First-principles data

compound & space group & system & functional & result \\
\hline
FeAlSi & I4mm & - & r2SCAN & r²SCAN work of adhesion W$_{ad}$ with MgO(001) 1.51 J m⁻² \\
CoTi$_{2}$ & I4/mcm & partner: MgO(001) & r2SCAN & r²SCAN work of adhesion W$_{ad}$ with MgO(001) 1.46 J m⁻²; W$_{adh}$/(2γ_film) on MgO(001) calculated with r²SCAN 0.30 \\